DFT results

HSE06 run on MoHgInF6 (space group P312) finished: calculated Eg = 1.89 eV
r²SCAN+rVV10 run on BaNiSb2 (space group Cmcm) finished: elastic constant C11 = 88.9 GPa, elastic constant C12 = 38.1 GPa, elastic constant C13 = 48.1 GPa, elastic constant C22 = 112 GPa, elastic constant C23 = 45.9 GPa, elastic constant C33 = 106 GPa
r²SCAN+U run on ordered Zr0.5Ti0.5F3 (space group R-3m) finished: conduction-band effective mass parallel to the ab plane = 2.1 mₑ, effective mass of electrons along the crystallographic c axis = 2.4 mₑ
r²SCAN+rVV10 run on CsRbPbCl4 (space group I4mm) finished: E_hull = 57 meV per atom, energy of cohesion = 3.33 eV atom⁻¹, calculated density = 3.59 g cm⁻³, formation enthalpy with spin-orbit coupling = -1.869 eV atom⁻¹
r²SCAN+U run on CoFeGe2O6 (space group C2/c) finished: isochoric specific heat capacity (298 K) = 0.521 J/(g K)
r²SCAN+rVV10 run on I41md NbP(001) on F-43m SiGe(110) finished: closest atomic contact across the interface = 2.59 Å, interface dipole Δ = -0.725 eV
r²SCAN with HSE06 band edges run on Pa3Rh3Sb4 (space group I-43d), hydrogen interstitial (H(i)) finished: number of singly occupied orbitals in the +1 charge state = 0.00, number of singly occupied orbitals in the 0 charge state = 1
OFR2 run on Co2CuAl4 (space group I4/mmm) finished: volume = 13.2 Å³ per atom
r²SCAN run on (H3O)Zr2(PO4)3 (space group C2) finished: E_hull = 2 meV per atom, energy of cohesion = 5.66 eV atom⁻¹, calculated density = 3.05 g cm⁻³
r²SCAN run on Sc3Cu4Ge2 (space group P-62m) finished: n(Sc 3d) per atom summed over filled states = 1.9, centre of gravity of the occupied Sc 3d states with respect to the Fermi energy = -1.96 eV, n(Cu 3d) per atom summed over filled states = 9.7, centre of gravity of the occupied Cu 3d states with respect to the Fermi energy = -3.09 eV, n(Ge 4s) per atom summed over filled states = 1.4, centre of gravity of the occupied Ge 4s states with respect to the Fermi energy = -8.84 eV
r²SCAN+rVV10 run on C24H22Br6N4O2Pt (space group P-1) finished: E_hull = 202 meV per atom, energy of cohesion = 4.87 eV atom⁻¹, calculated density = 2.64 g cm⁻³, formation enthalpy with spin-orbit coupling = -0.183 eV atom⁻¹
r²SCAN+SOC run on Ag2PdF6 (space group P4_2/mnm), p-type transport (remark: The undoped crystal's own electrons and holes change the coefficient by 10 μV/K or more up to 10¹⁸ per cm³ at 600 K and up to 10²⁰ at 900 K, and the second set's often at heavier doping and lower temperature too. Those values, of which some even have their sign reversed, hang on the gap, and on giving electrons and holes the same relaxation time. r2SCAN usually makes a gap too narrow; The holes are so heavy that they may hop rather than move in bands, which the calculation assumes) finished: thermopower S with 1e+18 carriers/cm³ at 600 K = 735 μV K⁻¹, thermopower S with 1e+19 carriers/cm³ at 600 K = 655 μV K⁻¹, thermopower S with 1e+20 carriers/cm³ at 600 K = 458 μV K⁻¹, thermopower S with 1e+21 carriers/cm³ at 600 K = 261 μV K⁻¹